At the Boltzmann equation in the hybrid HSE06 level, CrLi3O6V2 [No. 12] (remark: without scattering by spins) shows a ratio of the best direction's lattice thermal conductivity to the worst's at 300 K by the Boltzmann equation in HSE06 of 2.57, a lattice thermal conductivity in its worst direction at 300 K by the Boltzmann equation in HSE06 of 5.22 W/(m K) and a mean lattice thermal conductivity in HSE06 at 300 K of 9.75 W/(m K).